DFT results

crystal; symmetry; case; functional; remark; result
tetragonal Zr5Fe2Pt; I4/mcm, no. 140; -; r2SCAN meta-GGA; -; bulk modulus B 119 GPa
Ni(110)/1L ZrNCl; -; -; r2SCAN+rVV10; -; "unrelaxed work of separation W_sep 0.747 J m-2; vertical distance between the monolayer and the surface 2.239 Å; contact work function 4.362 eV; E_vac(with sheet) − E_vac(without sheet) 0.247 eV"
tetragonal TaV2Fe3; P4/mmm, no. 123; -; r2SCAN meta-GGA; -; "plasma frequency ω_p 4.32 eV; root-mean-square Fermi velocity 3.68 ×10⁵ m/s; ρλ 10.4 ×10⁻¹⁶ Ω m²; minimum plasma energy ħω_p 3.06 eV; largest principal value of ω_p 4.83 eV; electrical resistivity times electron mean free path (ρ·λ) for transport along the best axis 8.51 ×10⁻¹⁶ Ω m²"
orthorhombic Li2S·5H2O; Cmcm, no. 63; -; r2SCAN+rVV10 shifted to the HSE06 gap; -; "index of refraction along a at a wavelength of 589 nm 1.71; b-axis refractive index at 589 nm 1.67; index of refraction for c-polarized light (589 nm) 1.73"
zinc-blende SiGe; F-43m; Ge vacancy, an ordered alloy; HSE06 hybrid DFT; "v_Ge(-3) can rearrange into a lower defect; shallow levels aren't counted"; lowest stable charge state -3 e
LiCa4B3N6; Im-3m; -; DFT-LDA; -; lowest zone-centre optic mode frequency (negative when imaginary) 147.0 1/cm
orthorhombic Ca5Pd2Au2; Cmce, no. 64; -; r2SCAN meta-GGA; -; "V_zz at the Pd nucleus -6.30 ×10²¹ V/m²; asymmetry parameter η of the Pd EFG tensor 0.21; Pd quadrupolar coupling constant C_Q (absolute value) 101 MHz; highest nuclear quadrupole resonance frequency of palladium 29.9 MHz"
TlBiS4; Pcca; temperature: 900, bands: hse06, doping: 19; r2SCAN's bands fitted to HSE06's (with spin-orbit coupling); -; bandgap of the input band structure (HSE06 with spin-orbit coupling, negative if the bands overlap) 0.51 eV
cubic CuBr(100)/kesterite Cu2ZnSnS4(100) heterostructure; -; -; r2SCAN+rVV10 with HSE06 band edges; -; "ΔE_v (CuBr relative to Cu2ZnSnS4) 0.151 eV; ΔE_c (CuBr relative to Cu2ZnSnS4) 1.01 eV"
cubic Tm3GaN; Pm-3m, no. 221; -; r2SCAN meta-GGA; -; formation energy per atom -1.19 eV/atom
trigonal Hf2CN4; P-3m1, no. 164; -; DFT (PBEsol); -; electron effective mass 1.08 mₑ
monoclinic AgBi2Se3Cl; P21/m, no. 11; N-for-Se substitution (NSe), Wyckoff position 2e at (0.05, 0.25, 0.15); r2SCAN+rVV10 with HSE06 band edges; -; "(0/−1) CTL above the VBM 0.00 eV; (0/−1) CTL below the CBM 1.10 eV"
InGa2N2As; P3m1; -; MN15-L; -; near-Fermi-level density of states (DOS, window half-width ≈ 0.2 eV) 0.079 states/eV per atom
hexagonal NaNbO2; P63/mmc, no. 194; -; r2SCAN meta-GGA; -; "energy above the convex hull 0.0 meV/atom; cohesive energy per atom 5.76 eV/atom; ρ_calc 5.64 g/cm³"
orthorhombic LiHTe; Pmc21, no. 26; +2.25% (100) biaxial strain; DFT (PBEsol); doubtful; electron effective mass 0.50 mₑ
monoclinic Cu10Hg3Zn2Sn5S20; C2, no. 5; (001) surface plane, S termination above Cu, S, Sn, S, Cu, S, Hg, S, Cu and S; r2SCAN meta-GGA; -; E_vac − E_F 6.08 eV